With rev-vdW-DF2, we obtain for NaAuH2S2 (Pm) a cell volume of 104.3 Å³ and a number of atoms in the cell of 6.
With DFT-HSE06, we obtain for BaSrCu2Ga2 (P-3m1) a cell volume of 156.7 Å³ and a number of formula units Z of 1.
With DFT-r2SCAN, we obtain for TaW2NbP4 (P-6m2) a cell volume (8 atoms) of 120.9 Å³.
With r2SCAN+D3(BJ), we obtain for MoSSe (Cm) a cell volume of 229.9 Å³ and a number of atoms in the cell of 12.
Calculations on Ca3GeBr2 (Immm) with DFT-HSE06 yield a cell volume (Z = 2) of 357.0 Å³.
Calculations on CaBi2O4 (C2/m) with DFT-r2SCAN yield a cell volume of 242.5 Å³, a number of formula units Z of 2 and a volume per atom of 17.32 Å³.
Calculations on Tm2PdPtSb2 (P-4m2) with DFT-r2SCAN yield a cell volume (Z = 1) of 140.8 Å³.
Calculations on KCd2Zn2As3 (R-3m) with PET-MAD-S 1.6 (machine-learned potential) yield a cell volume (hexagonal axes, Z = 3) of 587.5 Å³.
Calculations on MnCoS2 (R-3m) with DFT-PBEsol yield a cell volume (hexagonal axes, Z = 3) of 162.7 Å³.
With r2SCAN+D4, we obtain for Nb5Te2Br8 (C2/m) a cell volume (Z = 4) of 1549 Å³ and a volume per atom of 25.82 Å³.
With DFT-PBEsol, we obtain for NbMo (R-3m) a cell volume (hexagonal axes) of 100.4 Å³, a number of formula units Z of 3 and a volume per atom of 16.73 Å³.
With DFT-r2SCAN, we obtain for SrYSnSb3 (P-3m1) a cell volume of 778.1 Å³ and a number of formula units Z of 4.